{"formula": "I-42d CuInSe2(110) on P-4m2 InGaAs2(100) [zincblende (110)]", "xc": "r2SCAN+rVV10", "interfacial separation energy per unit area [J/m^2]": 1.25, "min. cross-interface atomic distance [angstrom]": 2.35, "interface dipole [eV]": 0.30}
{"formula": "GaAl4PAs4", "sg": "R3m", "xc": "r²SCAN", "volume [Å³/atom]": 22.3}
{"formula": "Li3MnCr2Se6", "sg": "C2/m, #12", "xc": "HSE", "calculated spin-resolved band gap (one channel) [eV]": 2.51}
{"formula": "BaAgGa2Al", "sg": "I-4m2, #119", "xc": "r²SCAN", "remark": "metallic, and in good metals electrons carry most of the heat", "bulk/shear modulus ratio": 1.62, "P-wave velocity V_P [km/s]": 4.16, "S-wave velocity V_S [km/s]": 2.42, "average elastic wave velocity v_m [km/s]": 2.69, "Debye temperature θ_D [K]": 282, "minimum phonon thermal conductivity [W m⁻¹ K⁻¹]": 0.62}
{"formula": "VMo2Cr", "sg": "Fm-3m, #225", "xc": "r²SCAN", "bare plasma frequency ω_pl [eV]": 6.88, "square root of the mean-square Fermi velocity [×10⁵ m/s]": 6.52, "ρ_0λ product [×10⁻¹⁶ Ω m²]": 7.54}
{"formula": "HfTiO4", "sg": "P1, #1", "xc": "r²SCAN", "index of refraction (polarization at polar angle 88° from z, azimuth 91° from x)": 2.224, "index of refraction (polarization at polar angle 16° from z, azimuth −172° from x)": 2.351, "index of refraction (polarization at polar angle 74° from z, azimuth 0° from x)": 2.369}
{"formula": "Ta2MoS6", "sg": "Cm, #8", "xc": "HSE", "max. abs. magnetic moment per Mo atom (within atomic spheres) [Bohr magnetons]": 0.55}
{"formula": "CsRbSnS3", "sg": "C2/m, #12", "xc": "r2SCAN+rVV10", "absolute value of the nuclear quadrupole coupling constant of rubidium [MHz]": 6.00, "maximum rubidium nuclear quadrupole resonance (NQR) frequency [MHz]": 3.23, "EFG V_zz (Sn) [×10²¹ V/m²]": -14.6, "Sn quadrupolar asymmetry parameter η_Q": 0.90}